{"compound": "monoclinic Fe8Co2Ga(50-1) surface", "space_group": "No. 12", "method": "DFT (r2SCAN)", "work function [eV]": 3.87}
{"compound": "tetragonal PtAl4Sn", "space_group": "No. 123", "method": "PET-OMat-S (machine-learned potential)", "lowest optical phonon at the zone centre (negative if imaginary) [cm⁻¹]": 63.74}
{"compound": "cubic YPdZnIn", "space_group": "No. 216", "method": "DFT (r2SCAN)", "colour CIELAB (L*)": 81, "colour CIELAB (a*)": 5, "colour CIELAB (b*)": 23, "colour CIELAB (C*)": 23}
{"compound": "cubic Cr4RuIr", "space_group": "No. 216", "method": "DFT (r2SCAN)", "mean Bader charge (Cr) [e]": 0.43, "mean Bader charge (Ru) [e]": -0.54, "mean Bader charge (Ir) [e]": -1.18}